Simulation summary

At the r2SCAN level, Sr2Te5Cl2 (Cmcm) shows a contrast of the reflectance between polarisations at 633 nm of 76 points.

According to r2SCAN+U, Ni3Mg2O8 (R-3m) has a bulk modulus of 115 GPa.

At the G0W0@r2SCAN (with r2SCAN's spin-orbit coupling added) level, Bi4V2O11 (P21/c) shows a computed least direct gap by G0W0 with spin-orbit coupling of 3.92 eV and a computed excess of the least direct gap over the band gap by G0W0 with spin-orbit coupling of 0.02 eV.

At the r2SCAN level, KLiNpF6 (P-31c) shows a magnetisation of 0.23 T.

At the r2SCAN level, TiMg3O5 (Pbam) shows a net moment of 0.00 μB per atom.

According to r2SCAN, Zn4Au3Cu (R-3m) has a colour CIELAB (L*) of 83, a colour CIELAB (a*) of 7, a colour CIELAB (b*) of 3 and a colour CIELAB (C*) of 8.

According to r2SCAN, CsCaIrH6 (F-43m) has a lowest optical phonon at the zone centre (negative if imaginary) of 31.86 cm⁻¹, a mean electronic relative permittivity of 3.522, a long-wavelength refractive index (mean over directions) of 1.877 and a birefringence (extraordinary less ordinary index) of 0.000.

At the TPSS level, Hf4InC3 (P63/mmc) shows a reflectance at 589 nm of 48.98 %, a refractive index at 589 nm of 3.353, an extinction coefficient at 589 nm of 2.709, a refractive index at 193 nm of 1.928 and an extinction coefficient at 193 nm of 1.974.

According to r2SCAN, Ba2BrF3 (P-3m1) has an electron density of states mass of 0.49 m_e, an effective density of conduction states at 300 K of 8.5e+18 per cm³, a distance to the next conduction band of 1.19 eV, a hole mass of 3.5 m_e, a hole density of states mass of 7.4 m_e and an effective density of valence states at 300 K of 5.1e+20 per cm³.

According to PBEsol, BaS3 (P-421m) (+1.5% biaxial strain in the (001) plane) has an energy relative to the unstrained cell of 2.639 meV/atom and a mean in-plane stress, positive in tension of 1.218 GPa.

At the r2SCAN level, the (100) surface of YIrIn5 (P4/mmm) (ending in YIrIn2 over 3 In and, on the other side, ending in 3 In over YIrIn2) shows a mean surface energy of 0.96 J/m² and a mean tensile surface stress averaged over directions of 2.0 N/m.

At the r2SCAN with HSE06 band edges level, the Ni(Bi) defect in Bi2Ba2O5 (P21/c) (growth conditions giving the lowest defect formation energy) shows a formation energy with Fermi level at valence band top (charge -3) of 8.29 eV.